According to r²SCAN, BP in P-6m2, #187 has a density of 3.341 g/cm³, a mean distance to the nearest neighbour of 2.183 Å, a lattice constant a of 3.031 Å, a lattice constant c of 2.610 Å and a shortest distance from B to another atom of 2.183 Å. Experiment gives BP (cubic, F-43m) a density of 2.97 g/cm³.
According to PW91, antifluorite Rb2S ([001] axis strained uniaxially by +2.25%) has a mean electron mass of 0.34 electron masses.
At the r²SCAN level, Cs2NaGdP2 in Ibam shows a density of 4.10 g/cm³, an energy above competing phases of -27 meV/atom and a cohesive energy of 3.07 eV/atom.
At the GGA-PBEsol level, the Ge_Al defect (site 1 of 3) in ordered In0.5Al0.5N in P3m1, #156 (1/9 substitution) shows a lattice constant a of 3.315 Å, a lattice constant c of 16.44 Å, a mean distance from the doped site to its 4 nearest neighbours of 1.944 Å and a change in volume per atom of 0.994 %.